First-principles data

| Crystal | Symmetry | System | Method | Remark | Result |
|---|---|---|---|---|---|
| CuScZrSe4 | Imma | - | r²SCAN | - | isochoric heat capacity C_V at T = 50 K 56.7 J/(mol K); isochoric heat capacity C_V at T = 100 K 118.3 J/(mol K); isochoric heat capacity C_V at T = 200 K 156.8 J/(mol K); isochoric heat capacity C_V at T = 298 K 165.9 J/(mol K); isochoric heat capacity C_V at T = 600 K 172.2 J/(mol K); isochoric heat capacity C_V at T = 1000 K 173.6 J/(mol K) |
| PaPu2Zn6 | No. 166 | - | r²SCAN | - | hull distance 0.0 meV/atom; atomization energy per atom 2.70 eV/atom; DOS(E_F) 0.41 per eV per atom; γ_band 8.64 mJ/(mol K²); D_calc 11.05 g cm⁻³; formation energy per atom including spin-orbit coupling -0.276 eV/atom |
| GeV4Se4S4 | No. 216 | - | r²SCAN | - | phonon entropy at 50 K 27 J/(mol K); phonon entropy at 100 K 105 J/(mol K); phonon entropy at 200 K 257 J/(mol K); phonon entropy at 298 K 368 J/(mol K); phonon entropy at 600 K 582 J/(mol K); phonon entropy at 1000 K 746 J/(mol K) |
| La2AuZn2 | No. 12 | - | r²SCAN | - | hull distance 58 meV/atom; atomization energy per atom 3.39 eV/atom; DOS(E_F) 0.70 per eV per atom; γ_band 8.25 mJ/(mol K²); D_calc 8.10 g cm⁻³; formation energy per atom including spin-orbit coupling -0.558 eV/atom |
| YRuIr | No. 74 | under biaxial strain of +3% in the (001) plane | PBEsol+DMFT | - | Sommerfeld coefficient γ 9.162 mJ/(mol K²) |
| MoNi6Pt | No. 69 | - | r²SCAN | - | hull distance 91 meV/atom; atomization energy per atom 4.91 eV/atom; DOS(E_F) 0.85 per eV per atom; γ_band 16.00 mJ/(mol K²); D_calc 11.44 g cm⁻³; formation energy per atom including spin-orbit coupling -0.007 eV/atom |
| a-TaSi (atomic ratio Ta:Si = 60:40) | - | - | r²SCAN | a learned potential made the glass | Fermi-level density of states 0.47 per eV per atom; γ_band 1.3 ×10⁻⁴ k_B/K per atom |
| ZrPdAl2 | No. 62 | - | r²SCAN | - | hull distance 50 meV/atom; atomization energy per atom 4.99 eV/atom; DOS(E_F) 0.16 per eV per atom; γ_band 1.52 mJ/(mol K²); D_calc 6.17 g cm⁻³ |
| SrGaTeO5 | No. 15 | - | r²SCAN | - | hull distance 115 meV/atom; atomization energy per atom 4.57 eV/atom; DOS(E_F) 0.08 per eV per atom; γ_band 1.60 mJ/(mol K²); D_calc 5.36 g cm⁻³; formation energy per atom including spin-orbit coupling -1.923 eV/atom |
| Pa4OsRh3 | Pmm2 | - | r²SCAN | - | hull distance 5 meV/atom; atomization energy per atom 6.95 eV/atom; DOS(E_F) 1.11 per eV per atom; γ_band 20.96 mJ/(mol K²); D_calc 13.94 g cm⁻³; formation energy per atom including spin-orbit coupling -0.758 eV/atom |
| Zr5Fe4Rh | No. 123 | (110) surface, d_slab = 4.5 Å | PBEsol+DMFT | - | Sommerfeld coefficient γ 83.29 mJ/(mol K²) |
| Co2ZnSi | Cmmm | - | PBEsol+DMFT | - | Sommerfeld coefficient γ 7.740 mJ/(mol K²) |
| Sr2PtPd | No. 225 | - | PBEsol | - | minimum optical phonon frequency ω_min at the Γ point (imaginary modes negative) 58.45 cm⁻¹; coefficient of linear expansion at 300 K averaged over the three principal axes 16.62 10⁻⁶/K; Grüneisen parameter at 300 K 1.697; C_p at 300 K 101.08 J/(mol K); S(298.15 K) 197.28 J/(mol K) |
| Sc2Co3Cu | No. 166 | - | r²SCAN | - | hull distance 0.0 meV/atom; atomization energy per atom 4.63 eV/atom; DOS(E_F) 0.54 per eV per atom; γ_band 7.62 mJ/(mol K²); D_calc 6.51 g cm⁻³ |
| CoFeAl4 | No. 123 | - | PBEsol+DMFT | - | Sommerfeld coefficient γ 10.194 mJ/(mol K²) |
| Ti3Mn2Co | No. 123 | - | r²SCAN | - | hull distance 13 meV/atom; atomization energy per atom 4.43 eV/atom; DOS(E_F) 0.58 per eV per atom; γ_band 8.28 mJ/(mol K²); D_calc 6.54 g cm⁻³ |